Computed values

| Compound | Symmetry | Functional | Unit-cell volume (Z = 1) [Å³] |
|---|---|---|---|
| InLiTe2 | No. 164 | MS1 | 108.0 |